Calculated properties

Ta2W3Ti2 (space group R-3m, rhombohedral) by PET-OMat-S (machine-learned potential) => volume of the unit cell (hexagonal axes, 21 atoms) 352.1 Å³
Ca3AsBrCl2 (space group P4/mmm, tetragonal) by vdW-DF2 => unit cell volume (Z = 1) 207.5 Å³
ScCo2GeC (space group Cmcm) by r2SCAN => volume of the conventional unit cell 249.6 Å³, number of atoms in the cell 20
PbGeS2 (space group P-1, triclinic) by r2SCAN+rVV10 => cell volume (Z = 2) 190.3 Å³
VBO4 (space group C2221) by r2SCAN => unit cell volume (Z = 4) 329.5 Å³
KTeO3F (space group P21/c, monoclinic) by r2SCAN+rVV10 => volume of the unit cell (24 atoms) 408.5 Å³
PdTaNbSe6 (space group Cm, monoclinic) by rVV10 => volume of the conventional unit cell 414.3 Å³, number of formula units Z 2
Pd5TlSi (space group P4/mmm) by r2SCAN => unit cell volume 112.0 Å³, number of atoms in the cell 7
MnPt5 (space group Cmmm, orthorhombic) by r2SCAN => unit cell volume (12 atoms) 181.1 Å³
Zn2HfPbO6 (space group R3, rhombohedral) by PBEsol => conventional cell volume (hexagonal axes) 710.4 Å³, number of formula units Z 6, volume per atom 11.84 Å³
InTaNi2 (space group P4/mmm, tetragonal) by r2SCAN => conventional cell volume 59.92 Å³, number of atoms in the cell 4
VSe (space group P63/mmc, hexagonal) by PBEsol (remark: not the ground state) => conventional cell volume 66.91 Å³, number of formula units Z 2, volume per atom 16.73 Å³